First-principles data

Calculations on free holes in calcium bismuth hafnium oxide CaBi2HfO6 (R3, no. 146) with HSE06 + spin-orbit coupling (remark: The holes are so heavy that they may hop rather than move in bands, which the calculation assumes) yield a maximum S²σ/τ at 300 K of 11 ×10¹⁰ W/(m K² s), a maximum S²σ/τ at 600 K of 10 ×10¹⁰ W/(m K² s) and a maximum S²σ/τ at 900 K of 11 ×10¹⁰ W/(m K² s).

Calculations on MgGa2GeO6 (C2/c) with r2SCAN yield a vibrational Helmholtz energy A_vib at 50 K of 73 meV per atom, a vibrational Helmholtz energy A_vib at 100 K of 71 meV per atom, a vibrational Helmholtz energy A_vib at 200 K of 63 meV per atom, a vibrational Helmholtz energy A_vib at 298 K of 48 meV per atom, a vibrational Helmholtz energy A_vib at 600 K of -33 meV per atom and a vibrational Helmholtz energy A_vib at 1000 K of -196 meV per atom.

With r2SCAN, we obtain for KRhF4 (C2/c) a conduction-band density-of-states effective mass of 6.5 m_e, a NC (300 K) of 4.2e+20 cm⁻³, a splitting between the lowest and second-lowest conduction bands of 0.80 eV, a mh of 7.4 m_e, a m*_DOS,h of 18 m_e and a Nv at 300 K of 1.9e+21 cm⁻³.

Calculations on Pb6S2SeTe3 (C2/m, no. 12) (+1.5% biaxial strain in the (001) plane) with rMGGAC yield a calculated minimum direct energy gap of 1.077 eV.

Calculations on the Fm-3m TiN(100)/R-3m KPrTe2(10-14) interface with r2SCAN+rVV10 with HSE06 band edges (remark: this method failed a lab check: a barrier's change between two metals on one substrate; 4f levels left out) yield a φBn of 0.269 eV and a φBp of 1.33 eV.

With r2SCAN+D3(BJ), we obtain for K2GeBr4 (C2/m, no. 12) a mean electronic dielectric constant ε∞ of 3.727 and an isotropically averaged refractive index n(λ → ∞) of 1.931.

With r2SCAN, we obtain for ordered Cs0.75K0.25Au (Pmmm, no. 47) an energy offset between the first and second valence bands of 0.94 eV.

Calculations on the thulium manganese germanide TmMn2Ge2 (I4/mmm, no. 139) with r2SCAN yield a Tm 5d partial density of states at the Fermi level per eV per Tm atom of 0.62, a Mn 3d partial density of states at the Fermi level per eV per Mn atom of 0.66, a Ge 4s partial density of states at the Fermi level per eV per Ge atom of 0.029 and a Ge 4p partial density of states at the Fermi level per eV per Ge atom of 0.18.

Calculations on the cobalt manganese protactinium oxide CoMnPa2O8 (I-4, no. 82) with r2SCAN+U shifted to the HSE06 gap yield a long-wavelength refractive index of 2.35, an optical permittivity ε_opt of 5.52, a refractive index at 589 nm of 2.51, a Δn(λ → ∞) of 0.065, an optical birefringence at 589 nm of 0.053 and a direct-transition absorption onset at α = 1 × 10⁴ cm⁻¹ of 2.47 eV.

Calculations on the yttrium rhodium arsenide Y2Rh5As2 (P4/mmm, no. 123) with r2SCAN yield a ⟨V_Bader⟩(Y) of 14.0 Å^3, a ⟨V_Bader⟩(Rh) of 18.5 Å^3 and a ⟨V_Bader⟩(As) of 16.6 Å^3.

With HSE06, we obtain for the yttrium silver nickel fluoride YAgNiF6 (P-31c, no. 163) a calculated minimum direct band gap of 4.86 eV.

With r2SCAN+rVV10, we obtain for the lithium calcium yttrium bromide LiCaYBr6 (P-31c, no. 163) an electron effective mass m* of 1.60 m_e.

Calculations on HoPt (Pnma) with r2SCAN yield a ħω_p (intraband, unscreened) of 4.09 eV, a minimum unscreened ħω_p over polarizations of 3.33 eV, a lowest plasmon energy of 13.26 eV, a solar absorptance of an opaque sample of 44 %, a luminous transmittance of a 10 nm thick film of 33 % and a spectral extent of optical hyperbolicity of 0.00 eV.

With HSE06, we obtain for the point defect H(i) in indium aluminum telluride InAlTe3 (Cc, no. 9) an E(+/-) - E_VBM of 0.89 eV and an E_CBM - E(+/-) of 0.71 eV.

With r2SCAN, we obtain for RbNaYF5 (C2/c) a 4p-projected electron count per Rb site in the occupied bands of 6.0, a DOS-weighted average of E − E_VBM over occupied Rb 4p states of -6.60 eV, a 4d-projected electron count per Y site in the occupied bands of 1.0, a DOS-weighted average of E − E_VBM over occupied Y 4d states of -1.41 eV, a 2p-projected electron count per F site in the occupied bands of 5.7 and a DOS-weighted average of E − E_VBM over occupied F 2p states of -0.71 eV.

With HSE06, we obtain for B2SbAs (Cm, no. 8) (+2% uniaxial strain along [100]) an atomic volume of 15.9 A^3/atom.